| Formula | Symmetry | Functional | Result |
|---|---|---|---|
| PtHfSi2 | No. 63 | DFT-r2SCAN | resistivity–mean free path product along the worst axis 49.4 ×10⁻¹⁶ Ω m² |
| Ba6P2SBr2 | No. 12 | r²SCAN+rVV10 | resistivity–mean free path product along the worst axis 73.0 ×10⁻¹⁶ Ω m²; spin polarisation of the current -6 % |
| CaAl | Pmmn | DFT-r2SCAN | resistivity–mean free path product along the worst axis 59.6 ×10⁻¹⁶ Ω m² |
| Ga2NiCo2 | No. 63 | DFT-r2SCAN | resistivity–mean free path product along the worst axis 14.3 ×10⁻¹⁶ Ω m²; spin polarisation of the current 65 % |